[r²SCAN+D3(BJ)] SnS2 in P63/mmc: unit-cell volume (Z = 2) = 136.2 Å³
[r²SCANh] Ca3Al2O6 in No. 167: unit-cell volume (hexagonal axes) = 724.0 Å³, number of formula units Z = 6
[r2SCAN] NiTa2N2 in No. 139: unit-cell volume (Z = 2) = 108.9 Å³
[PBEsol] Ba3NiO4 in No. 167: unit-cell volume (hexagonal axes) = 855.2 Å³, number of atoms in the cell = 48, volume per atom = 17.82 Å³
[PBE] rhombohedral GaLaO3 in R-3c: unit-cell volume (hexagonal axes, Z = 6) = 365.7 Å³
[r2SCAN] GeH2S3 in No. 9: unit-cell volume = 489.8 Å³, number of formula units Z = 4
[r²SCAN+U] AgCrF6 in No. 2: unit-cell volume = 103.2 Å³, number of formula units Z = 1
[r2SCAN] Ti5Fe4Ru in No. 123: unit-cell volume = 130.6 Å³, number of atoms in the cell = 10